DFT results

At the r2SCAN meta-GGA level, Eu₂BN₂Cl (R3̄m, #166) shows an energy above the hull (EAH) of 0.0 meV/atom, a cohesive energy of the solid of 5.26 eV per atom, a DOS(EF) of 0.04 per eV per atom, a bare electronic specific heat coefficient γ of 0.60 mJ/(mol K²) and a ρ_calc of 5.31 g cm⁻³.
According to r2SCAN+rVV10, HfBi₄ (P4/mcc, #124) has an energy above the hull (EAH) of 118 meV/atom, a cohesive energy of the solid of 3.38 eV per atom, a DOS(EF) of 0.70 per eV per atom, a bare electronic specific heat coefficient γ of 8.25 mJ/(mol K²), a ρ_calc of 11.12 g cm⁻³ and a formation energy E_f calculated with spin–orbit coupling (SOC) of -0.025 eV per atom.
According to PBEsol+DMFT at 600 K with a fixed double counting, Ti₅Si₃C (P6₃/mcm, #193) has a minimum of the magnetic-ion character at the VBM and at the CBM (DMFT, 0 if gapless or if the gap is set by a wide band) of 0.00 % and an electronic heat capacity coefficient by DMFT of 14.58 mJ/(mol K²).
According to r2SCAN meta-GGA, Ti₄O₅ (I4/m, #87) has an energy above the hull (EAH) of 56 meV/atom, a cohesive energy of the solid of 6.61 eV per atom, a DOS(EF) of 0.39 per eV per atom, a bare electronic specific heat coefficient γ of 8.28 mJ/(mol K²) and a ρ_calc of 5.00 g cm⁻³.
According to r2SCAN+rVV10, C₁₄H₁₆N₁₄Zn (C2/m, #12) has a heat capacity at 50 K and constant volume of 103 J/(mol K), a heat capacity at 100 K and constant volume of 202 J/(mol K), a heat capacity at 200 K and constant volume of 320 J/(mol K), a heat capacity at 298 K and constant volume of 428 J/(mol K), a heat capacity at 600 K and constant volume of 706 J/(mol K) and a heat capacity at 1000 K and constant volume of 886 J/(mol K).
At the r2SCAN meta-GGA level, Ti₄Co₂AgIn₄ (P2/m, #10) shows an energy above the hull (EAH) of 36 meV/atom, a cohesive energy of the solid of 3.95 eV per atom, a DOS(EF) of 0.51 per eV per atom, a bare electronic specific heat coefficient γ of 13.2 mJ/(mol K²) and a ρ_calc of 7.52 g cm⁻³.
At the r2SCAN meta-GGA level, Sr₂Rh₂CuGe₃ (Amm2, #38) shows an energy above the hull (EAH) of 27 meV/atom, a cohesive energy of the solid of 4.43 eV per atom, a DOS(EF) of 0.50 per eV per atom, a bare electronic specific heat coefficient γ of 9.44 mJ/(mol K²) and a ρ_calc of 6.86 g cm⁻³.
According to r2SCAN meta-GGA, Ti3AlC2 (P63/mmc) has a constant-pressure heat capacity at 300 K of 114.0 J/(mol K), a heat capacity per unit mass at 300 K of 0.585 kJ/(kg K) and an electronic heat capacity of 1.2 J/(mol K).
According to r2SCAN meta-GGA, NiAs-type MnSb (P63/mmc) has an energy above the hull (EAH) of 0.0 meV/atom, a cohesive energy of the solid of 3.12 eV per atom, a DOS(EF) of 0.41 per eV per atom, a bare electronic specific heat coefficient γ of 1.92 mJ/(mol K²), a ρ_calc of 6.79 g cm⁻³ and a formation energy E_f calculated with spin–orbit coupling (SOC) of -0.234 eV per atom. Measurements on it find a density of 6.9 g/cm³ and a formation enthalpy of -27.2 kJ/mol, or -0.141 eV/atom (hexagonal, 298 K).
According to r2SCAN meta-GGA, Ti₄CrC₅ (R3̄m, #166) has an energy above the hull (EAH) of 30 meV/atom, a cohesive energy of the solid of 6.78 eV per atom, a DOS(EF) of 0.28 per eV per atom, a bare electronic specific heat coefficient γ of 6.5 mJ/(mol K²) and a ρ_calc of 5.12 g cm⁻³.
According to r2SCAN meta-GGA, ZrN (P6₃/mmc, #194) has an energy above the hull (EAH) of 59 meV/atom, a cohesive energy of the solid of 7.13 eV per atom, a DOS(EF) of 0.25 per eV per atom, a bare electronic specific heat coefficient γ of 1.18 mJ/(mol K²) and a ρ_calc of 7.25 g cm⁻³. Measurements on ZrN (Fm-3m) find a cohesive energy of 335 kcal/mol, or 7.26 eV per atom and a Sommerfeld coefficient of 2.66 mJ/(mol K²) (nearly stoichiometric composition). Measurements on ZrN (fcc, Fm-3m) find a density of 7.09 g/cm³.
At the r2SCAN meta-GGA level, Sc₃Ru₂ (P4/mmm, #123) shows an energy above the hull (EAH) of 80 meV/atom, a cohesive energy of the solid of 5.42 eV per atom, a DOS(EF) of 0.69 per eV per atom, a bare electronic specific heat coefficient γ of 8.10 mJ/(mol K²) and a ρ_calc of 6.17 g cm⁻³.